Calculated properties

| formula | space group | functional | electron Drude lifetime τ_D at room temperature from r2SCAN, with spin–orbit correction if any [fs] | ρ_ph(77 K) from Ziman's formula (r2SCAN, with any SOC correction) [μΩ·cm] | plasma frequency ω_p (r²SCAN, with any spin-orbit correction) [eV] | temperature coefficient of the phonon-limited resistivity at room temperature (r2SCAN, with any spin-orbit correction) [% per K] | electrical resistivity anisotropy ratio (max/min) | electrical resistivity due to phonon scattering at room temperature along the least resistive direction [μΩ·cm] |
|---|---|---|---|---|---|---|---|---|
| NbCuSi | No. 129 | r2SCAN | 42.1 | 2.22 | 2.43 | 0.391 | 1.15 | 17.98 |